When rhombohedral SrMg3 (R-3m, rhombohedral) is calculated with DFT-r2SCAN, the bulk resistivity times mean free path along the axis where the product is largest is 18.3 ×10⁻¹⁶ Ω m².
When the (001) surface of stannite Cu2MnSnS4 (I-42m) (ending in half a plane of Cu over 2 S, from the bulk band edges) is calculated with DFT-HSE06, the E_vac − E_CBM is 4.22 eV.
We ran r2SCAN and HSE06 on monoclinic BaCaFeN2 (C2/m, monoclinic) and found that its static relative permittivity is 13.7.
When O substituting for N (6-fold site) in Ca3NbN3 (Cmcm) (1 in 12) is calculated with DFT-PBEsol (remark: doubtful), the total magnetization of the cell is 0.105 Bohr magnetons and the maximum spin magnetic moment on a single atom is 0.014 Bohr magnetons.
We ran DFT-r2SCAN on orthorhombic BaPt5Ge2 (Immm, orthorhombic) (remark: with spin-orbit coupling) and found that its energy relative to competing phases is 33 meV atom⁻¹.
When orthorhombic TbBS3 (Pna2_1, orthorhombic) is calculated with DFT-r2SCAN, the static relative permittivity is 13.2.
When TiMnFeGa (P-43m) is calculated with MACE-MPA-0 (machine-learned potential), the V/N is 13.0 Å³/atom.
When monoclinic Na2ClF6 (P2_1/c, monoclinic) is calculated with DFT-r2SCAN, the 3p orbital population per Cl atom (occupied states) is 3.1, the normalized first moment of the occupied Cl 3p projected density of states about the VBM is -6.32 eV, the 2p orbital population per F atom (occupied states) is 5.5 and the normalized first moment of the occupied F 2p projected density of states about the VBM is -2.49 eV.
When orthorhombic Ca2Y5Fe2 (Cmce, orthorhombic) is calculated with DFT-r2SCAN, the E_form is 0.11 eV/atom.
We ran SCAN on the (010) surface of monoclinic Ga2AlP2Sb (Cm, monoclinic) (8.0 Å film) and found that its E_vac − E_CBM is 4.11 eV.
We ran DFT-r2SCAN on hexagonal La3UO6Cl3 (P6_3/m, hexagonal) and found that its E_form is -3.46 eV/atom.
We ran r2SCAN shifted to the HSE06 gap on orthorhombic perovskite lanthanum scandium oxide and found that its direct absorption onset at α = 1 μm⁻¹ is 6.03 eV, its calculated absorption onset relative to the band gap is 0.18 eV, its direct absorption onset at α = 10 μm⁻¹ is 6.31 eV, its α_dir(589 nm) is 0.00 per μm and its ideal solar cell efficiency for a 0.5 μm thick absorber with direct absorption only is 0.0 %.
We ran DFT-r2SCAN on Ca5CuAu2 (Pbam) and found that its electric field gradient (EFG) V_zz at copper nuclei is -2.67 ×10²¹ V/m², its electric field gradient asymmetry η at the copper nucleus is 0.78, its magnitude of e²qQ/h at the Cu site is 14.2 MHz and its max. NQR freq. (Cu) is 7.79 MHz.
We ran r2SCAN with spin–orbit coupling on trigonal HgCdTe2 (P3m1, trigonal) (remark: The undoped crystal's own electrons and holes change the coefficient by 10 μV/K or more up to 10¹⁹ per cm³ at 300 K, up to 10¹⁹ at 600 K and up to 10²⁰ at 900 K, and the second set's often at heavier doping and lower temperature too. Those values, of which some even have their sign reversed, hang on the gap, and on giving electrons and holes the same relaxation time. r2SCAN usually makes a gap too narrow. HSE06 gives these bands a gap of 0.34 eV) and found that its S (undoped, 300 K) is -99 μV/K, its S (undoped, 600 K) is -87 μV/K and its S (undoped, 900 K) is -81 μV/K.
When a Vac_O center in spinel dimagnesium silicate is calculated with DD-RSH-CAM, the (+2/+1) level relative to the valence band maximum is 4.65 eV, the (+2/+1) level's depth below the conduction band minimum is 4.54 eV, the (+1/0) level relative to the valence band maximum is 5.05 eV, the (+1/0) level's depth below the conduction band minimum is 4.14 eV, the (0/-1) level relative to the valence band maximum is 8.20 eV and the (0/-1) level's depth below the conduction band minimum is 0.98 eV.
When orthorhombic V6Mo5Ge (Immm, orthorhombic) is calculated with DFT-r2SCAN, the CIELAB lightness L* is 81, the CIELAB a* is 3, the CIELAB b* is 1 and the chroma in the CIE L*a*b* colour space is 3.
When monolayer ZrNCl on W(110) is calculated with r2SCAN+rVV10 with HSE06 band edges (remark: this method failed a lab check: a barrier's change between two contacts, against spectra), the electron Schottky barrier is 0.0938 eV and the hole Schottky barrier is 2.79 eV.
When MAX-phase Ti2AlN(0001) grown on cubic YZn(111) is calculated with r2SCAN+rVV10, the interfacial work of separation is 3.51 J m⁻², the shortest distance across the interface is 2.70 Å and the Φ(film) − Φ(substrate) is 1.13 eV.
We ran DFT-r2SCAN on SnZrGe2O7 (C2) and found that its V/N is 13.7 Å³/atom.
We ran DFT-r2SCAN on orthorhombic Mg3CrN4 (Pmn2_1, orthorhombic) and found that its highest LO frequency of the IR-active modes is 905 cm^-1.
We ran MACE-MPA-0 (machine-learned potential) on rhombohedral Mg2PdCu3 (R-3m, rhombohedral) and found that its V/N is 15.2 Å³/atom.
When orthorhombic AgClO4·H2O (Pbca, orthorhombic) is calculated with r2SCAN+rVV10, the 4d orbital population per Ag atom (occupied states) is 9.9, the normalized first moment of the occupied Ag 4d projected density of states about the VBM is -0.86 eV, the 1s orbital population per H atom (occupied states) is 0.3, the normalized first moment of the occupied H 1s projected density of states about the VBM is -7.91 eV, the 3p orbital population per Cl atom (occupied states) is 1.4 and the normalized first moment of the occupied Cl 3p projected density of states about the VBM is -8.63 eV.
We ran DFT-r2SCAN on rhombohedral AgHf4N3 (R-3m, rhombohedral) and found that its 4d orbital population per Ag atom (occupied states) is 9.7, its Ag 4d-band center vs. E_F (occupied states) is -4.95 eV, its 5d orbital population per Hf atom (occupied states) is 2.6, its Hf 5d-band center vs. E_F (occupied states) is -3.75 eV, its 2p orbital population per N atom (occupied states) is 4.1 and its N 2p-band center vs. E_F (occupied states) is -5.95 eV.
We ran DFT-r2SCAN on triclinic PbC4NH5S2 (P-1, triclinic) and found that its hole density-of-states effective mass is 1.9 m0, its valence-band effective DOS at room temperature is 6.8e+19 cm^-3 and its energy separation ΔE to the next valence band is 0.71 eV.
When tetragonal CdBeTe2 (I-42d, tetragonal) (at 300 K) is calculated with r2SCAN+rVV10, the frequency below which phonons contribute 50% of κ_L is 28 cm^-1 and the frequency below which phonons contribute 90% of κ_L is 96 cm^-1.
We ran r2SCAN+rVV10 on monoclinic CaAgScTe3 (P2_1/m, monoclinic) and found that its elastic tensor component C46 is -0.3 GPa.
When orthorhombic InGa3As4 (Pmm2, orthorhombic) (+0.5% biaxial strain in the (010) plane) is calculated with DFT-PBEsol (remark: without LO-TO splitting), the maximum zone-center phonon frequency (no LO-TO splitting) is 258 cm^-1.
When hexagonal Ti4SiN3 (P6_3/mmc, hexagonal) is calculated with DFT-r2SCAN, the calculated energy band gap is 0.00 eV.
When monoclinic Ni6PdPt3 (P2_1/m, monoclinic) is calculated with DFT-r2SCAN, the on-site magnetic moment m_Pd is 0.29 Bohr magnetons.
We ran DFT-r2SCAN on orthorhombic Sr2AgF6 (Cmce, orthorhombic) and found that its elastic tensor component C11 is 123 GPa, its elastic tensor component C12 is 48.6 GPa, its elastic tensor component C13 is 48.6 GPa, its elastic tensor component C22 is 101 GPa, its elastic tensor component C23 is 47.0 GPa and its elastic tensor component C33 is 102 GPa.
When orthorhombic Hf4C3 (Cmmm, orthorhombic) is calculated with DFT-r2SCAN, the density ρ is 12.54 g cm⁻³, the energy relative to competing phases is 39 meV atom⁻¹, the cohesive energy is 7.90 eV/atom and the electronic DOS g(E_F) is 0.39 per eV per atom.
We ran DFT-HSE06 on the (10-1) surface of TaS4 (C2/c) (ending in S over 2 S and S, from the bulk band edges) and found that its E_vac − E_CBM is 3.52 eV.